Computed values

r2SCAN run on La(CN₂)Br (No. 11) finished: energy above hull (E_hull) = 0.0 meV/atom, crystal binding energy relative to isolated atoms = 5.81 eV per atom, mass per unit volume = 5.05 g/cm^3